Calculated properties

| Crystal | Symmetry | Case | Theory | Result |
|---|---|---|---|---|
| PbSb2O6-type calcium metaantimonate | - | temperature: 300, carriers: electrons, doping: 19 | AMSET in r2SCAN with spin-orbit coupling | n-type carrier mobility at 300 K computed with AMSET 69 cm² V⁻¹ s⁻¹; n-type Seebeck coefficient S (10¹⁹ cm⁻³, 300 K, AMSET) -164 uV/K; n-type PF_max at 300 K calculated with AMSET 3.3 μW/(cm K²) |
| BaAgTeBr | P4/nmm | temperature: 300, bands: hse06, carriers: electrons, doping: 19 | AMSET (r2SCAN's bands fitted to HSE06's, with spin-orbit coupling) | n-type carrier mobility at 300 K computed with AMSET 40 cm² V⁻¹ s⁻¹; μe (AMSET, 300 K, second-best axis) 51 cm² V⁻¹ s⁻¹; relative contribution of polar optical phonons to electron scattering in the pure crystal at 300 K 98 %; electron POP scattering rate at 300 K (undoped crystal) 135.2 per ps; μe (n = 10¹⁹ cm⁻³, 300 K, AMSET) 98 cm² V⁻¹ s⁻¹; AMSET n-type conductivity at 300 K for n = 10¹⁹ cm⁻³ 156 S/cm |